DFT results

At the DFT (PBE) level, V (Im-3m) shows a unit cell volume of 26.88 Å³, a number of atoms in the cell of 2 and a volume per atom of 13.44 Å³.
At the PET-OMAD-S+D3(BJ) (machine-learned potential) level, Mg2TeS (P-4m2) shows a unit cell volume of 106.0 Å³, a number of formula units Z of 1 and a volume per atom of 26.50 Å³.
According to DFT (r2SCAN), Sc₅Ti₁₀N₁₈ (C2/m) has a unit cell volume (132 atoms) of 1427 Å³.
According to DFT (r2SCAN), Fe5Ga3Ge2 (P4/mmm) has a unit cell volume of 134.3 Å³ and a number of formula units Z of 1.
At the hybrid DFT (HSE06) level, L12 MnNi₃ shows a unit cell volume of 46.30 Å³, a number of atoms in the cell of 4 and a volume per atom of 11.58 Å³.
At the DFT (r2SCAN) level, Ca₂AuZn₆ (P3̄m1) shows a unit cell volume of 165.4 Å³ and a number of formula units Z of 1.
At the DFT (r2SCAN) level, Sr₂YAlO₅ (Pnma) shows a unit cell volume (36 atoms) of 543.2 Å³.
According to MACE-MPA-0 (machine-learned potential), NbFeIr₂ (P4/mmm) has a unit cell volume of 57.86 Å³ and a number of atoms in the cell of 4.
At the PET-OMat-S (machine-learned potential) level, Mg₂Ag₃PdZn₂ (Fmmm) shows a unit cell volume of 534.0 Å³ and a number of formula units Z of 4.
At the DFT (PBEsol) level, MgLu₂Ta (Fm3̄m) shows a unit cell volume (16 atoms) of 355.8 Å³.
According to r2SCAN+rVV10, Cs₄BeBiSb (R3m) has a unit cell volume (hexagonal axes, 21 atoms) of 1055 Å³.
According to PET-OMat-S+D3(BJ) (machine-learned potential), Sc₃GaN₄ (I4/mmm) has a unit cell volume (16 atoms) of 174.5 Å³ and a volume per atom of 10.91 Å³.
According to r2SCAN+U, VB2O4 (P21/c) has a unit cell volume of 468.2 Å³ and a number of formula units Z of 8.
According to DFT (r2SCAN), Mg₆PdTe₃₅O₇₈ (P1) has a unit cell volume of 1716 Å³, a number of formula units Z of 1 and a volume per atom of 14.30 Å³.
According to PBE+D3(BJ), AlB₂N₂P (P6̄m2) has a unit cell volume (Z = 2) of 155.2 Å³.
According to DFT (PBEsol), Eu₂MgZnAl₆ (C222) has a unit cell volume of 414.7 Å³ and a number of atoms in the cell of 20.
According to DFT (PBEsol), SrTa2O6 (C2/m) has a unit cell volume (18 atoms) of 263.4 Å³ and a volume per atom of 14.64 Å³.
According to SevenNet-l3i5+D3(BJ) (machine-learned potential), AuFeClBr3 (P1) (remark: doubtful: it relaxed to a cell whose proportions differ from the given one's by over 8%) has a unit cell volume of 164.6 Å³ and a number of formula units Z of 1.
According to DFT (r2SCAN), Li₂YBO₄ (I4̄2m) has a unit cell volume of 141.1 Å³ and a number of formula units Z of 2.
According to optB88-vdW, Hf₃S₄Te₂ (C2/m) has a unit cell volume of 476.4 Å³ and a number of formula units Z of 2.
According to r2SCAN+rVV10+SOC, Sn2S2SeTe (P3m1) has a unit cell volume of 156.7 Å³, a number of atoms in the cell of 6 and a volume per atom of 26.11 Å³.
At the rigid-ion Morse (force field) level, Zr₂SnSiO₈ (Pmmm) shows a unit cell volume of 138.0 Å³ and a number of atoms in the cell of 12.
According to rev-vdW-DF2, GaP₂N₃ (Cmcm) has a unit cell volume of 272.8 Å³, a number of atoms in the cell of 24 and a volume per atom of 11.36 Å³.
At the vdW-DF-cx level, α-Ta shows a unit cell volume of 35.61 Å³ and a number of atoms in the cell of 2.
At the DFT (r2SCAN) level, Mg2Pd4Au3 (C2/m) shows a unit cell volume (18 atoms) of 289.1 Å³ and a volume per atom of 16.06 Å³.
At the PET-OMat-S (machine-learned potential) level, famatinite-type In₃GaAs₄ shows a unit cell volume of 449.5 Å³ and a number of formula units Z of 2.
According to r2SCAN+rVV10, SiTeS (I2₁2₁2₁) has a unit cell volume of 333.2 Å³, a number of formula units Z of 4 and a volume per atom of 27.77 Å³.
According to DFT (PBE), Zr₅CoSb₉ (P4/n) has a unit cell volume (30 atoms) of 696.6 Å³.
According to DFT (r2SCAN), K₃ScNb₂O₈ (P3̄m1) has a unit cell volume (14 atoms) of 228.3 Å³.
According to DFT (r2SCAN), CuGa₃O₆ (Pc) has a unit cell volume (Z = 8) of 767.2 Å³.
At the hybrid DFT (HSE06) level, NbWCo₉Cu (R3m) (remark: doubtful: the cell isn't fully relaxed) shows a unit cell volume (hexagonal axes, Z = 3) of 450.5 Å³.
According to AM05, alpha-LiIO₃ has a unit cell volume of 132.0 Å³, a number of formula units Z of 2 and a volume per atom of 13.20 Å³.